Calculated properties

DFT (r2SCAN) predicts that AcMg4In2 (R-3m) has a convex hull distance ΔE$_{hull}$ of 18 meV/atom, a cohesive energy (E$_{coh}$) of 2.48 eV/atom, a N(E$_F$) of 0.34 per eV per atom, an unrenormalized Sommerfeld coefficient γ$_0$ of 5.67 mJ/(mol K²), a mass density of 4.98 g/cm^3 and a spin-orbit-corrected formation energy per atom of -0.317 eV/atom.
PET-MAD, harmonic, at constant volume, on a structure that the potential relaxed and DFT didn't predicts that ScSbSe$_2$ (P2$_1$/m) has a MLIP harmonic C$_V$(298 K) of 95.2 J/(mol K).
r²SCAN+rVV10 predicts that Cr$_3$VTe$_8$ (P-1) has a convex hull distance ΔE$_{hull}$ of 56 meV/atom, a cohesive energy (E$_{coh}$) of 3.38 eV/atom, a N(E$_F$) of 0.40 per eV per atom, an unrenormalized Sommerfeld coefficient γ$_0$ of 11.4 mJ/(mol K²), a mass density of 6.38 g/cm^3 and a spin-orbit-corrected formation energy per atom of -0.369 eV/atom.
DFT (r2SCAN) gives Ru3Rh3Pt (P63/m) a convex hull distance ΔE$_{hull}$ of 55 meV/atom, a cohesive energy (E$_{coh}$) of 5.81 eV/atom, a N(E$_F$) of 1.23 per eV per atom, an unrenormalized Sommerfeld coefficient γ$_0$ of 20.30 mJ/(mol K²), a mass density of 13.82 g/cm^3 and a spin-orbit-corrected formation energy per atom of 0.026 eV/atom.
DFT (r2SCAN) gives ZrCr$_2$Al$_4$ (I4/mmm) a convex hull distance ΔE$_{hull}$ of 68 meV/atom, a cohesive energy (E$_{coh}$) of 4.19 eV/atom, a N(E$_F$) of 0.16 per eV per atom, an unrenormalized Sommerfeld coefficient γ$_0$ of 2.66 mJ/(mol K²) and a mass density of 4.53 g/cm^3.
PBEsol+DMFT predicts that CaF2-type nickel disilicide (NiSi2) (+2% uniaxial strain along [110]) has a Sommerfeld parameter γ of 2.127 mJ/(mol K²).
PBEsol+DMFT predicts that ordered Zr$_{0.5}$Ti$_{0.5}$S (Pmma) has a Sommerfeld parameter γ of 3.062 mJ/(mol K²).
Measurements on HoGa3 (δ, β-PuAl3 type, P63/mmc) find a density of 8.26 g/cm³ (X-ray diffraction). DFT (r2SCAN) predicts that HoGa3 (Pm-3m) has a convex hull distance ΔE$_{hull}$ of 24 meV/atom, a N(E$_F$) of 0.42 per eV per atom, an unrenormalized Sommerfeld coefficient γ$_0$ of 3.92 mJ/(mol K²) and a mass density of 8.29 g/cm^3.